According to PBEsol, Cl4Cs2InK (Cm) has a cell volume V (16 atoms) of 584.4 Å³.